Simulation summary

At the DFT (r2SCAN) level, monoclinic Na<sub>2</sub>FeO<sub>3</sub> (space group C2/m) shows a unit cell volume (24 atoms) of 258.2 Å³. At the DFT (r2SCAN) level, cubic Ta<sub>2</sub>WAl (space group Fm-3m) shows a unit cell volume (16 atoms) of 268.3 Å³.